First-principles data

## RhMg<sub>2</sub>Ca (space group Cmcm, orthorhombic)
r2SCAN meta-GGA results
density of states at the Fermi level: 0.42 per eV per atom

## ZnAg<sub>2</sub>La<sub>6</sub> (space group P-3m1, trigonal)
r2SCAN meta-GGA results
shear modulus: 15.1 GPa
Young modulus: 40.3 GPa
Poisson coefficient: 0.33
volumetric mass density: 6.74 g/cc
inverse volume compressibility: 40.0 GPa
universal anisotropy index (5G_V/G<sub>R</sub> + K<sub>V</sub>/K<sub>R</sub> − 6): 0.38

## YSbF<sub>8</sub> (space group P2<sub>1</sub>/m, monoclinic)
HSE06 hybrid DFT results
calculated band gap: 6.17 eV

## ScTi2Se4 (space group C2/m)
r2SCAN meta-GGA results
elastic constant C<sub>11</sub>: 119 GPa
elastic constant C<sub>12</sub>: 38.6 GPa
elastic constant C<sub>13</sub>: 42.8 GPa
elastic constant C<sub>22</sub>: 125 GPa
elastic constant C<sub>23</sub>: 36.9 GPa
elastic constant C<sub>33</sub>: 122 GPa

## ZnTlRb<sub>2</sub>Cl<sub>5</sub> (space group I4/mcm, tetragonal)
r2SCAN+rVV10 results
formation enthalpy: -1.80 eV atom⁻¹

## AuAgMgSc (space group F-43m, cubic)
r2SCAN meta-GGA results
Mg–Ag nearest-neighbor distance: 2.89 Å
Sc–Ag nearest-neighbor distance: 2.89 Å
Sc–Au nearest-neighbor distance: 2.89 Å

## Na<sub>2</sub>KAs (space group Pmmn, orthorhombic)
HSEsol results
calculated band gap: 0.63 eV

## Sn<sub>3</sub>Mg<sub>2</sub>Ca (space group Cmmm, orthorhombic)
r2SCAN meta-GGA results
elastic constant C<sub>11</sub>: 62.1 GPa
elastic constant C<sub>12</sub>: 39.5 GPa
elastic constant C<sub>13</sub>: 34.3 GPa
elastic constant C<sub>22</sub>: 65.7 GPa
elastic constant C<sub>23</sub>: 33.1 GPa
elastic constant C<sub>33</sub>: 86.1 GPa

## VFePdNi (space group P2/m)
TM results
N(E) within ~0.2 eV of E<sub>F</sub>: 0.795 states/eV per atom
average electron speed at the Fermi level: 3.064 10⁵ m/s
spin polarisation in the vicinity of the Fermi level: 0.96 %
maximum local spin moment: 2.597 μ_B

## Zn<sub>4</sub>Se<sub>3</sub>S (space group P-43m, cubic), Al substituting for Zn, in the growth regime where the defect forms most readily
r2SCAN with HSE06 band edges results
E<sub>form</sub> at the VBM (q = +1): -1.44 eV
E<sub>form</sub> at the VBM (q = 0): 1.11 eV

## Sn<sub>2</sub>InMg (space group P4/mmm, tetragonal)
r2SCAN meta-GGA results
In–Sn nearest-neighbor distance: 3.25 Å
Mg–Sn nearest-neighbor distance: 3.25 Å

## Cu2ZnSnTe2Se2 (space group C2), neutral Zn vacancy
r2SCAN meta-GGA results
net magnetic moment of the vacancy supercell relative to the pristine supercell: 0.00 μ_B

## Sc6Ni2Si (space group Immm)
r2SCAN meta-GGA results
average Bader charge of Sc: 1.14 e
average Bader charge of Ni: -2.20 e
average Bader charge of Si: -2.45 e

## PuSr<sub>2</sub>CsCl<sub>8</sub> (space group Pmmm, orthorhombic)
HSE06 hybrid DFT results
calculated band gap: 3.50 eV

## BiAgLi<sub>2</sub>Br<sub>6</sub> (space group C2, monoclinic)
r2SCAN+rVV10 results
energy separation between the two highest valence bands: 0.09 eV

## Cu<sub>3</sub>Ni<sub>4</sub>Fe (space group P4/mmm, tetragonal)
DFT (PBEsol) results
volumetric mass density: 9.247 g/cc
mean distance to the closest neighbouring atom: 2.467 Å
lattice constant a: 2.488 Å
c: 13.96 Å
mean bond length between the Cu site and its 12 nearest neighbours: 2.488 Å